At the DFT-r2SCAN level, monoclinic CeK$_2$Na$_2$O$_4$ [C2/m] (at 300 K) shows a cubic anharmonic force as a percentage of the harmonic force at classical thermal displacements of 19, a percent 4-phonon contribution to τ⁻¹ of heat-carrying phonons of 7 and a tunnelling contribution as a percentage of thermal conductivity of 7.
According to DFT-r2SCAN, TaNi5 [F-43m] has an average energy of a set of vacancies of 1.68 eV.
At the HSEsol level, a neutral Sr interstitial in SrCa8Pd6 [R-3] (30-atom cell) shows a N(E) within ~0.4 eV of E$_F$ of 0.371 states/eV per atom.
At the DFT-PBEsol level, AuGeAs [R3m] shows a formation energy per atom of 0.06 eV/atom.
According to r2SCAN with spin–orbit coupling, Tl3Mn2SnF9 [P-3m1] has a magnetocrystalline anisotropy K of -0.046 MJ/m³ and a magneto-crystalline anisotropy energy E$_{MCA}$ of -0.036 meV per magnetic atom.
According to r2SCAN with spin–orbit coupling, holes in tetragonal Ag$_2$CdGeTe$_4$ [I-4] (remark: The undoped crystal's own electrons and holes change the coefficient by 10 μV/K or more up to 10¹⁸ per cm³ at 300 K, up to 10¹⁹ at 600 K and up to 10²⁰ at 900 K, and the second set's often at heavier doping and lower temperature too. Those values, of which some even have their sign reversed, hang on the gap, and on giving electrons and holes the same relaxation time. r2SCAN usually makes a gap too narrow. HSE06 gives these bands a gap of 0.61 eV) has a thermoelectric power at 900 K and a carrier density of 1e+18 cm⁻³ of -48 μV K⁻¹, a thermoelectric power at 900 K and a carrier density of 1e+19 cm⁻³ of 84 μV K⁻¹, a thermoelectric power at 900 K and a carrier density of 1e+20 cm⁻³ of 222 μV K⁻¹ and a thermoelectric power at 900 K and a carrier density of 1e+21 cm⁻³ of 93 μV K⁻¹.
According to HSE06 with spin-orbit coupling where it matters, averaged at 300 K, over all directions, orthorhombic AgBaTe$_3$Y [Cmcm] has an avg. m$_h$* at the HSE06 level of 0.36 m₀.
According to DFT (LDA), hexagonal HfNbP [P-62m] has a formation energy per atom of -1.01 eV/atom.
At the DFT-r2SCAN level, cubic Dy$_4$Ga$_{12}$Pd [Im-3m] shows a plasma frequency of 3.59 eV, a r.m.s. Fermi speed of 6.61 ×10⁵ m/s and a figure of merit ρ$_{0λ}$ of 27.1 ×10⁻¹⁶ Ω m².
According to HSE06+D3, AgCN [R3m] (remark: doubtful: it relaxed to a cell whose proportions differ from the given one's by over 8%) has a computed minimum vertical band gap of 5.220 eV, a directionally averaged hole effective mass (harmonic mean) of 1.530 m₀, a C$_{11}$ of 10.56 GPa, a C$_{12}$ of 3.69 GPa, a C$_{13}$ of 7.42 GPa and a C$_{33}$ of 356.6 GPa.
At the DFT-r2SCAN level, monoclinic AuPdPt$_3$ [C2/m] shows a Fermi-level DOS including spin-orbit effects of 1.04 per eV per atom.
At the DFT-r2SCAN level, tetragonal LaRh$_4$Zn$_8$ [I4/mmm] shows an electron occupation of the 5d subshell per lanthanum atom of 2.6, a DOS-weighted average of E − E$_F$ over occupied La 5d states of -2.91 eV, an electron occupation of the 4f subshell per lanthanum atom of 0.2, a DOS-weighted average of E − E$_F$ over occupied La 4f states of -2.20 eV, an electron occupation of the 4d subshell per rhodium atom of 8.7 and a DOS-weighted average of E − E$_F$ over occupied Rh 4d states of -2.36 eV.
At the DFT-r2SCAN level, Hf6ON [R-3] shows a mean onsite force constant of the hafnium atoms of 195 N/m, a mean onsite force constant of the oxygen atoms of 165 N/m and a mean onsite force constant of the nitrogen atoms of 220 N/m.
According to DFT-r2SCAN, tetragonal Ag$_6$BaSn$_2$ [P4/mmm] has a barium 5d density of states at the Fermi energy per eV per barium atom of 0.36, a silver 4d density of states at the Fermi energy per eV per silver atom of 0.043, a tin 5s density of states at the Fermi energy per eV per tin atom of 0.056 and a tin 5p density of states at the Fermi energy per eV per tin atom of 0.49.
According to DFT-r2SCAN, orthorhombic CsCuF$_4$Rb [Cmcm] has a magnetic moment of 0.00 Bohr magnetons per atom.
According to r2SCAN+rVV10, a-AlZrO$_x$ (Al:Zr = 63:37) (remark: a learned potential made the glass; this method failed its lab check; its conductivities tend to be low) has a 100 K thermal conductivity by the Allen-Feldman (AF) method of 0.478 W m-1 K-1, a 150 K thermal conductivity by the Allen-Feldman (AF) method of 0.725 W m-1 K-1, a 200 K thermal conductivity by the Allen-Feldman (AF) method of 0.915 W m-1 K-1, a 250 K thermal conductivity by the Allen-Feldman (AF) method of 1.06 W m-1 K-1, a 400 K thermal conductivity by the Allen-Feldman (AF) method of 1.29 W m-1 K-1 and a 500 K thermal conductivity by the Allen-Feldman (AF) method of 1.36 W m-1 K-1.
At the r2SCAN+rVV10 level, monoclinic Sc$_2$Se$_6$SnTl$_2$ [C2/m] shows a ΔE$_{hull}$ of 33 meV atom⁻¹, an atomisation energy per atom of 4.13 eV/atom, a density of 5.92 g/cm3 and a formation energy E$_f$ calculated with spin–orbit coupling (SOC) of -1.119 eV/atom.
At the r2SCAN shifted to the HSE06 gap level, monoclinic neodymium disilicate [P2$_1$/c] shows a refractive index n$_b$ at 589 nm of 1.82, an index of refraction at 28° to the a-axis for a wavelength of 589 nm of 1.83 and a n (λ = 589 nm, E at 46° to c) of 1.85.
At the DFT-r2SCAN level, tetragonal thallium tetracyanoborate [I4$_1$/a] shows a formation energy per atom of 0.21 eV/atom.
At the DFT-r2SCAN level, BiHfSnO6 [P42nm] (remark: has imaginary modes; without LO-TO splitting) shows a maximum zone-center phonon frequency (no LO-TO splitting) of 732 cm^-1.
According to r2SCAN+rVV10, tetragonal AgCeSb$_2$ [P4/nmm] has a Bader volume averaged over Ce sites of 21.8 Å^3, a Bader volume averaged over Ag sites of 20.1 Å^3 and a Bader volume averaged over Sb sites of 30.2 Å^3.
According to DFT-r2SCAN, tetragonal IrMn$_4$Ti$_5$ [P4/mmm] has a N(E$_F$) of 0.67 per eV per atom.
At the DFT-r2SCAN level, tetragonal Pt$_2$RuY$_3$ [P4/mmm] shows a Bader volume averaged over Y sites of 14.3 Å^3, a Bader volume averaged over Ru sites of 25.7 Å^3 and a Bader volume averaged over Pt sites of 27.3 Å^3.
According to DFT-r2SCAN, monoclinic O$_{47}$W$_{17}$ [P2/m] has a Fermi-level DOS including spin-orbit effects of 0.16 per eV per atom and a cohesive energy with SOC of 6.40 eV/atom.
According to r2SCAN+rVV10, monoclinic AlBr$_7$Te [Pc] has a cell volume per atom of 35.8 Å^3/atom.
At the DFT-r2SCAN level, a neutral Ni vacancy in CeNi2Sb2 [P4/nmm] (site 2a at 0.75 0.25 0, Ni-rich) shows a formation enthalpy of 0.28 eV.
At the PET-OMAD-S (machine-learned potential) level, Ag2HgGeTe4 [I-4] shows a Voigt–Reuss–Hill shear modulus of 13.38 GPa, a Young's modulus (Voigt–Reuss–Hill average) of 36.43 GPa, a C$_{11}$ of 55.50 GPa, a C$_{12}$ of 38.28 GPa, a C$_{13}$ of 38.08 GPa and a C$_{33}$ of 53.37 GPa.
At the r2SCAN+rVV10 level, KAcSeS [R3m] shows an electron DOS effective mass of 1.4 m₀, a conduction-band effective DOS at 300 K of 4.2e+19 per cm³, an energy difference between the first and second conduction bands of 1.98 eV, a valence-band hole effective mass of 1.7 m₀, a density of states effective mass of holes of 2.7 m₀ and an effective density of states for holes at T = 300 K of 1.1e+20 per cm³.
At the r2SCAN+rVV10 level, rhombohedral As$_3$SnTe$_4$Y$_8$ [R-3m] shows a Fermi-level DOS including spin-orbit effects of 0.36 per eV per atom.
At the DFT-HSE06 level, monoclinic F$_7$SbXe [P2$_1$/c] shows a computed lowest direct bandgap of 4.69 eV, a computed fundamental gap including spin–orbit effects of 4.47 eV and a computed minimum vertical band gap in the presence of SOC of 4.47 eV.
According to DFT-PBEsol, orthorhombic Al$_7$Cu$_2$Ni$_5$ [Cmmm] has a N(E) within ~0.4 eV of E$_F$ of 0.317 states/eV per atom.
At the DFT-r2SCAN level, CuAlTeSe [Cc] shows a r2SCAN electronic dielectric constant of 7.88.